orthorhombic NaOs2O2Cl6 (space group Immm, #71)
functional: r²SCAN+rVV10
energy above hull: 0.0 meV/atom
cohesive energy: 4.00 eV/atom
states at Fermi level: 0.27 per eV per atom
unenhanced Sommerfeld coefficient: 6.9 mJ/(mol K²)
density: 4.91 g/cm³
formation energy with spin-orbit coupling: -1.108 eV/atom

rhombohedral Sc3Zr3TiN8 (space group R-3m, #166)
functional: DFT (r2SCAN)
energy above hull: 53 meV/atom
cohesive energy: 6.74 eV/atom
states at Fermi level: 0.12 per eV per atom
unenhanced Sommerfeld coefficient: 4.2 mJ/(mol K²)
density: 5.23 g/cm³

Ca2InTaO6 (space group P21/c)
functional: DFT (r2SCAN)
vibrational entropy (50 K): 11 J/(mol K)
vibrational entropy (100 K): 49 J/(mol K)
vibrational entropy (200 K): 135 J/(mol K)
vibrational entropy (298 K): 207 J/(mol K)
vibrational entropy (600 K): 360 J/(mol K)
vibrational entropy (1000 K): 482 J/(mol K)

skutterudite RhP3
functional: DFT (r2SCAN)
energy above hull: 0.0 meV/atom
cohesive energy: 4.57 eV/atom
states at Fermi level: 0.05 per eV per atom
unenhanced Sommerfeld coefficient: 0.48 mJ/(mol K²)
density: 5.03 g/cm³
lab value: density = 5.16 g/cm³ (CoAs3 type)

ScRuAl2 (space group P21/m)
functional: DFT (r2SCAN)
energy above hull: 95 meV/atom
cohesive energy: 5.00 eV/atom
states at Fermi level: 0.43 per eV per atom
unenhanced Sommerfeld coefficient: 4.00 mJ/(mol K²)
density: 4.97 g/cm³

C40 VGe2
functional: PBEsol+DMFT
electronic heat capacity coefficient γ: 8.019 mJ/(mol K²)

V3Fe2Ga2 (space group R-3m)
functional: DFT (r2SCAN)
energy above hull: 66 meV/atom
cohesive energy: 4.31 eV/atom
states at Fermi level: 0.54 per eV per atom
unenhanced Sommerfeld coefficient: 8.89 mJ/(mol K²)
density: 7.44 g/cm³

FeB-type HfSi
functional: r²SCAN, quasi-harmonic to first order, at constant pressure, with the electrons' part, if any
heat capacity at constant pressure at 300 K by r2SCAN: 44.8 J/(mol K)

amorphous Mo70B30
functional: DFT (r2SCAN)
remark: a learned potential made the glass
states at Fermi level: 0.55 per eV per atom
bare Sommerfeld coefficient: 1.6 ×10⁻⁴ k_B/K per atom

orthorhombic Cu4Zn3 (space group Immm, #71)
functional: DFT (r2SCAN)
energy above hull: 7 meV/atom
cohesive energy: 2.95 eV/atom
states at Fermi level: 0.26 per eV per atom
unenhanced Sommerfeld coefficient: 4.20 mJ/(mol K²)
density: 8.69 g/cm³

cubic HfTiAl4 (space group F-43m, #216)
functional: DFT (r2SCAN)
energy above hull: 47 meV/atom
cohesive energy: 4.68 eV/atom
states at Fermi level: 0.21 per eV per atom
unenhanced Sommerfeld coefficient: 2.94 mJ/(mol K²)
density: 5.61 g/cm³
formation energy with spin-orbit coupling: -0.444 eV/atom

orthorhombic Cr2NiB2 (space group Immm, #71)
functional: PBEsol+DMFT
electronic heat capacity coefficient γ: 7.940 mJ/(mol K²)

Ca3Ni6PdB2 (space group R-3m)
functional: DFT (r2SCAN)
energy above hull: 0.0 meV/atom
cohesive energy: 4.63 eV/atom
states at Fermi level: 0.20 per eV per atom
unenhanced Sommerfeld coefficient: 5.6 mJ/(mol K²)
density: 6.09 g/cm³

orthorhombic Li3Pd2Sn (space group Fddd, #70)
functional: DFT (r2SCAN)
energy above hull: 3 meV/atom
cohesive energy: 3.23 eV/atom
states at Fermi level: 0.25 per eV per atom
unenhanced Sommerfeld coefficient: 3.54 mJ/(mol K²)
density: 6.39 g/cm³
formation energy with spin-orbit coupling: -0.523 eV/atom

NiBi2 with Cu substituted for 3 of the 8 Ni atoms and Pb for 6 of the 16 Bi atoms
functional: DFT (r2SCAN)
volume change on forming from the elements: -8.69 %
heat of formation: 0.0472 eV/atom
energy above competing phases: 0.0472 eV/atom

cubic Ti3Si (space group Pm-3n, #223), double counting: fixed, bands: pbesol, kelvin: 600
functional: PBEsol+DMFT at 600 K with a fixed double counting
magnetic ions' share of the states at the poorer edge of the gap by DMFT, taken as 0 if there is no gap or a wide band sets it: 0.00 %
electronic heat capacity coefficient by DMFT: 17.6 mJ/(mol K²)

InSiP (space group R3m)
functional: PET-OMAD-S (machine-learned potential)
entropy at 298.15 K: 84.12 J/(mol K)

rhombohedral Ti3IrS8 (space group R-3m, #166)
functional: r²SCAN+rVV10
energy above hull: 86 meV/atom
cohesive energy: 5.10 eV/atom
states at Fermi level: 0.47 per eV per atom
unenhanced Sommerfeld coefficient: 13.3 mJ/(mol K²)
density: 4.24 g/cm³
formation energy with spin-orbit coupling: -1.186 eV/atom

K3U2ZrS6 (space group C2/m)
functional: r²SCAN+rVV10
energy above hull: 21 meV/atom
cohesive energy: 5.03 eV/atom
states at Fermi level: 0.33 per eV per atom
unenhanced Sommerfeld coefficient: 9.5 mJ/(mol K²)
density: 4.84 g/cm³
formation energy with spin-orbit coupling: -1.752 eV/atom

cubic Ba2ZrSnO6 (space group Fm-3m, #225)
functional: DFT (r2SCAN)
isochoric heat capacity (50 K): 42 J/(mol K)
isochoric heat capacity (100 K): 103 J/(mol K)
isochoric heat capacity (200 K): 173 J/(mol K)
isochoric heat capacity (298 K): 205 J/(mol K)
isochoric heat capacity (600 K): 236 J/(mol K)
isochoric heat capacity (1000 K): 244 J/(mol K)

orthorhombic La2Ni8As (space group Amm2, #38)
functional: DFT (r2SCAN)
energy above hull: 83 meV/atom
cohesive energy: 4.74 eV/atom
states at Fermi level: 0.68 per eV per atom
unenhanced Sommerfeld coefficient: 17.5 mJ/(mol K²)
density: 8.33 g/cm³

non-crystalline Si0.58C0.42 (ρ = 2.481 g/cm³)
functional: r²SCAN+rVV10
remark: a learned potential made the glass
vibrational entropy at 300 K: 1.53 k_B per atom
zero-point energy: 89.6 meV/atom

ScCl3 (space group R-3)
functional: r²SCAN+rVV10
isochoric heat capacity (50 K): 27.2 J/(mol K)
isochoric heat capacity (100 K): 56.8 J/(mol K)
isochoric heat capacity (200 K): 83.2 J/(mol K)
isochoric heat capacity (298 K): 91.6 J/(mol K)
isochoric heat capacity (600 K): 97.6 J/(mol K)
isochoric heat capacity (1000 K): 98.8 J/(mol K)
lab value: heat capacity = 22.38 cal/(mol K) (298 K)

tetragonal HfZrAl6 (space group I4mm, #107)
functional: r²SCAN, harmonic
ratio of the lowest phonon gap's upper edge to its lower (1 if there is no gap) by r2SCAN: 1
zero-point energy by r2SCAN: 44.1 meV per atom
vibrational entropy at 298 K by r2SCAN: 197.6 J/(mol K)